Calculated properties

Formula  Symmetry  Functional  Result
KMgBO3  P213  r²SCAN shifted to the HSE06 gap  energy at which direct absorption first reaches 10 per micrometre 7.65 eV; absorption coefficient at 589 nm from direct transitions 0.00 per μm; photovoltaic efficiency limit of a 0.5 μm film from direct optical transitions 0.0 %
cubic TlBH4  #216  r²SCAN shifted to the HSE06 gap + SOC  energy at which direct absorption first reaches 10 per micrometre 4.64 eV; absorption coefficient at 589 nm from direct transitions 0.00 per μm; photovoltaic efficiency limit of a 0.5 μm film from direct optical transitions 0.0 %
Rb2KFeF6  Fm-3m  r²SCAN+U shifted to the HSE06 gap  energy at which direct absorption first reaches 10 per micrometre 6.80 eV; absorption coefficient at 589 nm from direct transitions 0.00 per μm; photovoltaic efficiency limit of a 0.5 μm film from direct optical transitions 0.0 %
Cs2AgBiCl6 double perovskite  #225  r²SCAN+rVV10 shifted to the HSE06 gap  energy at which direct absorption first reaches 10 per micrometre 3.83 eV; absorption coefficient at 589 nm from direct transitions 0.00 per μm; photovoltaic efficiency limit of a 0.5 μm film from direct optical transitions 0.1 %
cubic Ba3TeO6  #225  r²SCAN shifted to the HSE06 gap  energy at which direct absorption first reaches 10 per micrometre 6.44 eV; absorption coefficient at 589 nm from direct transitions 0.00 per μm; photovoltaic efficiency limit of a 0.5 μm film from direct optical transitions 0.0 %
cubic AuAsF6  #216  r²SCAN shifted to the HSE06 gap  energy at which direct absorption first reaches 10 per micrometre 4.99 eV; absorption coefficient at 589 nm from direct transitions 0.00 per μm; photovoltaic efficiency limit of a 0.5 μm film from direct optical transitions 0.3 %
cubic Cs2SrCoF6  #225  r²SCAN+U shifted to the HSE06 gap  energy at which direct absorption first reaches 10 per micrometre 8.06 eV; absorption coefficient at 589 nm from direct transitions 0.00 per μm; photovoltaic efficiency limit of a 0.5 μm film from direct optical transitions 0.0 %
cubic Fr2PaBr6  #225  r²SCAN+rVV10 shifted to the HSE06 gap  energy at which direct absorption first reaches 10 per micrometre 6.18 eV; absorption coefficient at 589 nm from direct transitions 0.00 per μm; photovoltaic efficiency limit of a 0.5 μm film from direct optical transitions 0.0 %
K2Cu3RhF12  C2  r²SCAN shifted to the HSE06 gap  energy at which direct absorption first reaches 10 per micrometre 1.64 eV; photovoltaic efficiency limit of a 0.5 μm film from direct optical transitions 27.5 %
double perovskite Ba2CaMoO6  -  r²SCAN shifted to the HSE06 gap  energy at which direct absorption first reaches 10 per micrometre 4.03 eV; absorption coefficient at 589 nm from direct transitions 0.00 per μm; photovoltaic efficiency limit of a 0.5 μm film from direct optical transitions 0.3 %